tetragonal Ce4SnSe3 [I4/mmm, #139] | r²SCAN+rVV10 | E_hull 0.0 meV per atom | cohesive energy of the solid 5.43 eV atom⁻¹ | D(EF) 0.57 per eV per atom | bare electronic specific heat coefficient γ 10.72 mJ/(mol K²) | calculated density 6.56 g/cm^3
CaCe3V4O16 [P-4m2] | r²SCAN+U | E_hull 0.0 meV per atom | D(EF) 0.56 per eV per atom | bare electronic specific heat coefficient γ 31.4 mJ/(mol K²) | calculated density 4.47 g/cm^3
orthorhombic Sc7Ru2Se2 [Imm2, #44] | r2SCAN | E_hull 14 meV per atom | cohesive energy of the solid 5.10 eV atom⁻¹ | D(EF) 0.72 per eV per atom | bare electronic specific heat coefficient γ 18.7 mJ/(mol K²) | calculated density 5.05 g/cm^3
tetragonal ScMg4In5 [P4/mmm, #123] | r2SCAN | E_hull 47 meV per atom | cohesive energy of the solid 2.50 eV atom⁻¹ | D(EF) 0.39 per eV per atom | bare electronic specific heat coefficient γ 9.1 mJ/(mol K²) | calculated density 5.27 g/cm^3
orthorhombic La3Pd3Zn [Cmcm, #63] | r2SCAN | E_hull 43 meV per atom | cohesive energy of the solid 4.40 eV atom⁻¹ | D(EF) 0.73 per eV per atom | bare electronic specific heat coefficient γ 12.04 mJ/(mol K²) | calculated density 7.98 g/cm^3
orthorhombic CaAuInAl [Amm2, #38] | r2SCAN | E_hull 37 meV per atom | cohesive energy of the solid 3.50 eV atom⁻¹ | D(EF) 0.28 per eV per atom | bare electronic specific heat coefficient γ 2.68 mJ/(mol K²) | calculated density 7.24 g/cm^3 | heat of formation with spin-orbit effects included -0.645 eV atom⁻¹
orthorhombic FeRh5Pt6 [Immm, #71] | r2SCAN | E_hull 23 meV per atom | cohesive energy of the solid 5.59 eV atom⁻¹ | D(EF) 1.19 per eV per atom | bare electronic specific heat coefficient γ 33.6 mJ/(mol K²) | calculated density 16.68 g/cm^3 | heat of formation with spin-orbit effects included -0.098 eV atom⁻¹
tetragonal ScNb4Mn5 [P4/mmm, #123] | r2SCAN | E_hull 104 meV per atom | cohesive energy of the solid 4.54 eV atom⁻¹ | D(EF) 0.66 per eV per atom | bare electronic specific heat coefficient γ 15.6 mJ/(mol K²) | calculated density 7.43 g/cm^3
In2ZrNb2S6 [R32] | r²SCAN+rVV10 | E_hull 84 meV per atom | cohesive energy of the solid 5.11 eV atom⁻¹ | D(EF) 0.44 per eV per atom | bare electronic specific heat coefficient γ 11.3 mJ/(mol K²) | calculated density 4.71 g/cm^3
hexagonal PrRe2 [P6_3/mmc, #194] | r2SCAN (remark: 4f levels left out) | E_hull 86 meV per atom | D(EF) 0.75 per eV per atom | bare electronic specific heat coefficient γ 5.28 mJ/(mol K²) | calculated density 14.45 g/cm^3 | heat of formation with spin-orbit effects included 0.067 eV atom⁻¹
tetragonal BaAuIn5 [P4/mmm, #123] | r2SCAN | E_hull 138 meV per atom | cohesive energy of the solid 2.84 eV atom⁻¹ | D(EF) 0.42 per eV per atom | bare electronic specific heat coefficient γ 7.00 mJ/(mol K²) | calculated density 7.84 g/cm^3 | heat of formation with spin-orbit effects included -0.350 eV atom⁻¹
Sr2Pt4ZnAl3 [P-4m2] | r2SCAN | E_hull 1 meV per atom | cohesive energy of the solid 4.85 eV atom⁻¹ | D(EF) 0.40 per eV per atom | bare electronic specific heat coefficient γ 9.4 mJ/(mol K²) | calculated density 9.30 g/cm^3 | heat of formation with spin-orbit effects included -0.967 eV atom⁻¹
Sc6Cu2Ga [Immm] | r2SCAN | E_hull 37 meV per atom | cohesive energy of the solid 4.15 eV atom⁻¹ | D(EF) 0.83 per eV per atom | bare electronic specific heat coefficient γ 17.55 mJ/(mol K²) | calculated density 4.24 g/cm^3
monoclinic Ag3GaAl2 [P2_1/m, #11] | r2SCAN | E_hull 62 meV per atom | cohesive energy of the solid 3.09 eV atom⁻¹ | D(EF) 0.25 per eV per atom | bare electronic specific heat coefficient γ 3.54 mJ/(mol K²) | calculated density 7.45 g/cm^3
hexagonal Y3Mg3IrCuAu [P-6, #174] | r2SCAN | E_hull 0.0 meV per atom | cohesive energy of the solid 4.12 eV atom⁻¹ | D(EF) 0.87 per eV per atom | bare electronic specific heat coefficient γ 18.45 mJ/(mol K²) | calculated density 6.80 g/cm^3 | heat of formation with spin-orbit effects included -0.574 eV atom⁻¹
rhombohedral Sr2Au6GaSi [R-3m, #166] | r2SCAN | E_hull 76 meV per atom | cohesive energy of the solid 3.70 eV atom⁻¹ | D(EF) 0.30 per eV per atom | bare electronic specific heat coefficient γ 7.2 mJ/(mol K²) | calculated density 10.61 g/cm^3 | heat of formation with spin-orbit effects included -0.539 eV atom⁻¹
orthorhombic Ti6Nb5Au [Immm, #71] | r2SCAN | E_hull 88 meV per atom | cohesive energy of the solid 5.35 eV atom⁻¹ | D(EF) 1.38 per eV per atom | bare electronic specific heat coefficient γ 39.0 mJ/(mol K²) | calculated density 7.62 g/cm^3 | heat of formation with spin-orbit effects included -0.052 eV atom⁻¹
orthorhombic Pd5Ag3 [Fmmm, #69] | r2SCAN | E_hull 10 meV per atom | cohesive energy of the solid 3.69 eV atom⁻¹ | D(EF) 0.63 per eV per atom | bare electronic specific heat coefficient γ 11.84 mJ/(mol K²) | calculated density 11.3 g/cm^3
trigonal Ta3MoZn8 [P3m1, #156] | r2SCAN | E_hull 0.0 meV per atom | cohesive energy of the solid 3.59 eV atom⁻¹ | D(EF) 0.37 per eV per atom | bare electronic specific heat coefficient γ 10.6 mJ/(mol K²) | calculated density 11.24 g/cm^3 | heat of formation with spin-orbit effects included -0.153 eV atom⁻¹
triclinic Mn22GeC6 [P-1, #2] | r2SCAN | E_hull 92 meV per atom | cohesive energy of the solid 4.15 eV atom⁻¹ | D(EF) 0.59 per eV per atom | bare electronic specific heat coefficient γ 40.0 mJ/(mol K²) | calculated density 7.21 g/cm^3
monoclinic ScSnTe3 [P2_1/m, #11] | r²SCAN+rVV10 | E_hull 76 meV per atom | cohesive energy of the solid 3.80 eV atom⁻¹ | D(EF) 0.55 per eV per atom | bare electronic specific heat coefficient γ 6.50 mJ/(mol K²) | calculated density 5.77 g/cm^3 | heat of formation with spin-orbit effects included -0.756 eV atom⁻¹
orthorhombic Hf2Rh5P [Pbam, #55] | r2SCAN | E_hull 1 meV per atom | cohesive energy of the solid 6.36 eV atom⁻¹ | D(EF) 0.06 per eV per atom | bare electronic specific heat coefficient γ 1.20 mJ/(mol K²) | calculated density 12.68 g/cm^3 | heat of formation with spin-orbit effects included -0.948 eV atom⁻¹
monoclinic LaAgC [C2/m, #12] | r2SCAN | E_hull 47 meV per atom | cohesive energy of the solid 5.07 eV atom⁻¹ | D(EF) 0.44 per eV per atom | bare electronic specific heat coefficient γ 3.09 mJ/(mol K²) | calculated density 6.87 g/cm^3
Hf3Zr2Pt3 [P63/mcm] | r2SCAN | E_hull 23 meV per atom | cohesive energy of the solid 6.85 eV atom⁻¹ | D(EF) 0.66 per eV per atom | bare electronic specific heat coefficient γ 12.48 mJ/(mol K²) | calculated density 13.9 g/cm^3 | heat of formation with spin-orbit effects included -0.927 eV atom⁻¹